formula & symmetry & method & result \\
\hline
PtNiSi$_{2}$ & P4mm, #99 & AM05 & volume of the unit cell 51.21 Å³; number of atoms in the cell 4 \\
LiSbS$_{2}$ & C2/c, #15 & DFT-PBEsol & cell volume (Z = 4) 315.0 Å³ \\
Fe$_{3}$Co$_{3}$Ge$_{2}$ & P$\bar{4}$m2, #115 & r²SCAN+rVV10 & unit cell volume (8 atoms) 90.88 Å³; volume per atom 11.36 Å³ \\
BaCa$_{2}$ZnO$_{4}$ & Cmmm, #65 & MACE-MPA-0 (machine-learned potential) & volume of the unit cell (16 atoms) 242.1 Å³; volume per atom 15.13 Å³ \\
beta-indium monoselenide & - & PBE+D3(BJ) & cell volume V (8 atoms) 236.3 Å³ \\
MoPt$_{3}$ & P6$_{3}$/mmc, #194 & SevenNet-0 (machine-learned potential) & volume of the unit cell (Z = 2) 124.8 Å³ \\
MgCl$_{2}$ (magnesium dichloride) & I$\bar{4}$2d, #122 & MACE-MPA-0 (machine-learned potential) & cell volume 402.4 Å³; number of atoms in the cell 12; volume per atom 33.54 Å³ \\
HPbOI & C2/m & DFT (LDA) & unit cell volume (16 atoms) 319.6 Å³ \\